| crystal | space group | system | theory | net spin moment [Bohr magnetons per atom] |
|---|---|---|---|---|
| cesium cerium uranium sulfide Cs2Ce2US6 | #12 | - | r²SCAN+rVV10 | 0.36 |
| barium magnesium fluoride Ba2MgF6 | #139 | - | DFT (r2SCAN) | 0.00 |
| yttrium zinc telluride Y6ZnTe2 | #62 | - | r²SCAN+rVV10 | 0.00 |
| calcium nickel oxide CaNiO2 | #123 | at 4 GPa | OFR2 | 0.10 |
| Sr16Nb7AsO24N8 | #38 | - | DFT (r2SCAN) | 0.00 |
| RbMnAsCl6 | P312 | - | r²SCAN+U+rVV10 | 0.00 |
| SnMn2SeS2 | #12 | on the lattice of SnPt2SeS2 | DFT (PBEsol) | 1.11 |
| Y4FeZn | C2/c | - | DFT (r2SCAN) | 0.00 |
| V4CrMn5 | P4/mmm | - | DFT (r2SCAN) | 0.15 |
| ordered MnCo2Sn0.75Si0.25 | #166 | - | DFT (r2SCAN) | 1.27 |
| rubidium potassium neptunium fluoride Rb2KNpF8 | #119 | - | r²SCAN+U | 0.17 |
| BiCu(PO4)2 | P21/m | - | r²SCAN+U | 0.00 |